With r²SCAN, quasi-harmonic to first order, at constant pressure, with the electrons' part, if any, we obtain for Pa2GeS in P4/mmm a heat capacity at constant pressure at 300 K by r2SCAN of 98.4 J/(mol K).
With r²SCAN+rVV10, we obtain for NbHfTe4 in C2/m an energy above hull of 50 meV/atom, a cohesive energy of 4.63 eV/atom, a states at Fermi level of 0.52 per eV per atom, an unenhanced Sommerfeld coefficient of 7.32 mJ/(mol K²), a density of 7.53 g/cm³ and a formation energy with spin-orbit coupling of -0.711 eV/atom.